Computed values

BaRuIrGe₂ (I4̄m2, no. 119)
functional: PBEsol + SOC
plasma energy: 3.5 eV
root mean square Fermi speed: 0.50 ×10⁶ m/s
states of both spins at Fermi level: 0.38 per eV per atom
electron phonon coupling lambda: 0.24
transport electron phonon coupling: 0.24
phonon energy below which half of the transport coupling lies: 12 meV

Sc₃Cu₂Ga₄ (C2/m, no. 12)
functional: DFT (r2SCAN)
unscreened plasma energy of free electrons: 3.67 eV
least unscreened plasma energy over polarisations: 3.28 eV
lowest plasmon: 14.25 eV
plasmonic quality −ε1/ε2 at 633 nm: 0.16
sunlight absorbed by an opaque piece: 45 %
daylight through a 10 nm film: 33 %

Ca₉CdO₁₀ (C2/m, no. 12), Ca(Cd), in the growth regime where the defect forms most readily
functional: r2SCAN with HSE06 band edges
remark: further charges may be stable
formation energy with Fermi level at valence band top (charge 0): 0.00 eV

film of L12 trinickel silicide (100) on scheelite-type zirconium germanate (001)
functional: r2SCAN+rVV10
remark: this method failed a lab check: work of separation
work of separation: 1.55 J/m²